DFT results

Task: estimate the MACE-MPA-0 (machine-learned potential) result for HfSnO4 (hafnium tin oxide) (space group P-42_1m).
Answer: volume of the conventional unit cell 151.7 Å³ and number of formula units Z 2

Task: estimate the PET-OMat-S (machine-learned potential) result for the Zn-Sn compound Zn8Sn (space group I4/mmm).
Answer: unit cell volume 301.8 Å³ and number of atoms in the cell 18

Q: What does SevenNet-l3i5 (machine-learned potential) give for NbW (space group Cmmm)?
A: The conventional cell volume (4 atoms) is 68.27 Å³.

Task: estimate the HSE06 hybrid DFT result for the Y-Ir-In compound Y2Ir2In (space group Immm).
Answer: unit cell volume (Z = 2) 213.3 Å³ and volume per atom 21.33 Å³

Q: What does HSE06 hybrid DFT give for the Mn-Co-Sn compound Mn3Co4Sn2 (space group P-3m1) (remark: doubtful)?
A: The cell volume (9 atoms) is 133.8 Å³ and the volume per atom is 14.87 Å³.

Task: estimate the r2SCAN meta-GGA result for MgMoCo (space group Pc).
Answer: cell volume V 1270 Å³, number of atoms in the cell 78 and volume per atom 16.28 Å³

Q: What does r2SCAN meta-GGA give for Bi4Nb10WTcO36 (space group P-1)?
A: The unit cell volume (52 atoms) is 667.7 Å³ and the volume per atom is 12.84 Å³.

Q: What does DFT (PBE) give for HfSTe (space group F-43m) (remark: doubtful)?
A: The volume of the conventional unit cell is 1357 Å³ and the number of atoms in the cell is 48.

Task: estimate the GFN1-xTB (tight binding) result for WZrSSe3 (space group P3m1) (remark: doubtful: it relaxed to a cell whose proportions differ from the given one's by over 8%).
Answer: cell volume V 123.2 Å³ and number of formula units Z 1

Q: What does r2SCAN meta-GGA give for LiInHfBr6 (lithium indium hafnium bromide) (space group R3)?
A: The volume of the conventional unit cell (hexagonal axes, 27 atoms) is 873.5 Å³.

Q: What does r²SCAN+U give for RbZn2VMoO8 (space group P2_1/c)?
A: The unit cell volume (Z = 4) is 948.0 Å³ and the volume per atom is 18.23 Å³.

Task: estimate the r2SCAN meta-GGA result for Pb4SnS5 (space group I4/m).
Answer: volume of the unit cell 525.0 Å³ and number of atoms in the cell 20

Q: What does SevenNet-l3i5 (machine-learned potential) give for Sn2CrTe2F2 (space group P-4m2) (remark: not the ground state)?
A: The volume of the conventional unit cell is 166.4 Å³ and the number of formula units Z is 1.

Task: estimate the SevenNet-0 (machine-learned potential) result for Sr2BiNbO6 (strontium bismuth niobium oxide) (space group P4/mmm).
Answer: unit cell volume 156.0 Å³ and number of atoms in the cell 10

Q: What does r²SCAN+rVV10 give for MgTlSb (magnesium thallium antimonide) (space group P4/nmm)?
A: The unit-cell volume is 174.1 Å³, the number of formula units Z is 2 and the volume per atom is 29.02 Å³.

Task: estimate the DFT (PBEsol) result for Ni2Ge (nickel germanide) (space group P6_3/mmc).
Answer: volume of the conventional unit cell 68.72 Å³ and number of atoms in the cell 6